r2SCAN+rVV10 gives VAlLa3Se7 [P63] a single-crystal elastic constant C11 of 90.8 GPa, a single-crystal elastic constant C12 of 26.0 GPa, a single-crystal elastic constant C13 of 46.1 GPa, a single-crystal elastic constant C33 of 62.8 GPa and a single-crystal elastic constant C44 of 34.2 GPa. r2SCAN+U gives Fe23O25 [P-1] a single-crystal elastic constant C24 of 14.8 GPa, a single-crystal elastic constant C25 of -0.9 GPa, a single-crystal elastic constant C26 of 10.3 GPa, a single-crystal elastic constant C34 of -1.1 GPa, a single-crystal elastic constant C35 of -3.3 GPa and a single-crystal elastic constant C36 of 7.9 GPa. r2SCAN+U predicts that MnO2 [Pbcn] has a single-crystal elastic constant C44 of 144 GPa, a single-crystal elastic constant C55 of 162 GPa and a single-crystal elastic constant C66 of 197 GPa. r²SCAN gives PdK2CsF5 [P4/mbm] a single-crystal elastic constant C11 of 47.5 GPa, a single-crystal elastic constant C12 of 20.6 GPa, a single-crystal elastic constant C13 of 22.8 GPa, a single-crystal elastic constant C33 of 59.3 GPa, a single-crystal elastic constant C44 of 18.9 GPa and a single-crystal elastic constant C66 of 14.9 GPa. r²SCAN predicts that K2Ce(NO3)6 [P21/c] has a single-crystal elastic constant C44 of 13.6 GPa, a single-crystal elastic constant C55 of 5.9 GPa, a single-crystal elastic constant C66 of 14.4 GPa, a single-crystal elastic constant C15 of 0.9 GPa, a single-crystal elastic constant C25 of 0.9 GPa and a single-crystal elastic constant C35 of -1.2 GPa. r²SCAN predicts that skutterudite Co2Ge3S3 [R-3] has a single-crystal elastic constant C15 of -0.9 GPa. r2SCAN+rVV10 gives C13H10Cl2O3S [P-1] a single-crystal elastic constant C44 of 4.9 GPa, a single-crystal elastic constant C55 of 4.9 GPa, a single-crystal elastic constant C66 of 5.4 GPa, a single-crystal elastic constant C14 of -1.1 GPa, a single-crystal elastic constant C15 of -0.6 GPa and a single-crystal elastic constant C16 of -2.7 GPa. r²SCAN predicts that Ta2O5 [Pbam] has a single-crystal elastic constant C11 of 48.0 GPa, a single-crystal elastic constant C12 of 44.8 GPa, a single-crystal elastic constant C13 of -38.8 GPa, a single-crystal elastic constant C22 of 60.4 GPa, a single-crystal elastic constant C23 of -31.4 GPa and a single-crystal elastic constant C33 of 157 GPa. r2SCAN+U predicts that Fe4DyBaO7 [P21] has a single-crystal elastic constant C46 of -2.9 GPa. r²SCAN predicts that Sr5W2N7 [P-1] has a single-crystal elastic constant C11 of 137 GPa, a single-crystal elastic constant C12 of 47.7 GPa, a single-crystal elastic constant C13 of 52.0 GPa, a single-crystal elastic constant C22 of 131 GPa, a single-crystal elastic constant C23 of 48.7 GPa and a single-crystal elastic constant C33 of 129 GPa. r²SCAN predicts that CaC2-III has a single-crystal elastic constant C46 of -1.1 GPa. r2SCAN+U gives Co2TeO3 [C2/c] a single-crystal elastic constant C44 of 5.2 GPa, a single-crystal elastic constant C55 of 33.2 GPa, a single-crystal elastic constant C66 of 53.3 GPa, a single-crystal elastic constant C15 of -10.4 GPa, a single-crystal elastic constant C25 of -10.5 GPa and a single-crystal elastic constant C35 of -24.5 GPa. r2SCAN+rVV10 gives C9H10N2O5 [P-1] a single-crystal elastic constant C11 of 26.0 GPa, a single-crystal elastic constant C12 of 9.9 GPa, a single-crystal elastic constant C13 of 10.2 GPa, a single-crystal elastic constant C22 of 19.4 GPa, a single-crystal elastic constant C23 of 11.8 GPa and a single-crystal elastic constant C33 of 51.6 GPa. r2SCAN and HSE06 gives BiSr4O7 [P21] a single-crystal elastic constant C46 of 8.5 GPa. r²SCAN predicts that ZrPd2Si [Cmcm] has a single-crystal elastic constant C44 of 64.9 GPa, a single-crystal elastic constant C55 of 96.2 GPa and a single-crystal elastic constant C66 of 63.9 GPa. r²SCAN predicts that Mg2CaF6 [C2/m] has a single-crystal elastic constant C11 of 105 GPa, a single-crystal elastic constant C12 of 43.2 GPa, a single-crystal elastic constant C13 of 54.5 GPa, a single-crystal elastic constant C22 of 172 GPa, a single-crystal elastic constant C23 of 32.5 GPa and a single-crystal elastic constant C33 of 117 GPa.